When TaSb₃O₈ in #7 is calculated with hybrid DFT (HSE06), the HSE06 lattice thermal conductivity in the a direction at 300 K from the phonon BTE is 2.66 W/(m·K), the HSE06-BTE κl ∥ b at 300 K is 4.11 W/(m·K), the c-axis κl at T = 300 K obtained by solving the BTE at the HSE06 level is 3.20 W/(m·K), the phonon mean free path at 50% cumulative lattice thermal conductivity at 300 K (BTE, HSE06) is 13.5 nm, the orientation-averaged phonon thermal conductivity at 300 K excluding phonon-isotope scattering (BTE with the HSE06 hybrid functional) is 3.36 W/(m·K) and the relative contribution of four-phonon processes to the scattering of heat-carrying modes at 300 K, from the Boltzmann transport equation with HSE06 is 10.9 %.